Nb8Co (I4/mmm), (100) surface, 19.2 Å film by DFT-r2SCAN (remark: doubtful: the cells may be in different spin or electronic states, so their differences needn't come from the stated change) → surface energy 2.65 J/m2